r²SCAN+rVV10 gives a-As33Se67 (remark: a learned potential made the glass) an electronic dielectric constant of 8.04 and a static dielectric constant of 10.5.
r²SCAN+rVV10 predicts that a-Si0.78Mg0.22O0.282N0.999 (remark: a learned potential made the glass) has an electronic dielectric constant of 3.75 and a static dielectric constant of 9.36.
r²SCAN+rVV10 predicts that amorphous 22In2O3-43.9ZnO-34.1GeO2 (mol%) (remark: a learned potential made the glass) has an electronic dielectric constant of 3.93 and a static dielectric constant of 13.2.
r²SCAN+rVV10 gives amorphous 62.4SiO2-15.6B2O3-16.2ZnO-5.8CaO (mol%) (remark: a learned potential made the glass) an electronic dielectric constant of 2.26 and a static dielectric constant of 4.63.
r²SCAN+rVV10 predicts that amorphous Sn57In20Ga14Al9 oxide (remark: a learned potential made the glass) has an electronic dielectric constant of 4.17 and a static dielectric constant of 14.1.
r²SCAN+rVV10 predicts that amorphous 60ZnO-40SnO2 (mol%) (remark: a learned potential made the glass) has an electronic dielectric constant of 4.34 and a static dielectric constant of 15.2.
r²SCAN+rVV10 predicts that amorphous 72.2HfO2-18.3La2O3-9.5ZrO2 (mol%) (remark: a learned potential made the glass) has an electronic dielectric constant of 4.31 and a static dielectric constant of 22.5.
r²SCAN+rVV10 gives amorphous Al89La11 oxide (remark: a learned potential made the glass) an electronic dielectric constant of 3.00 and a static dielectric constant of 10.9.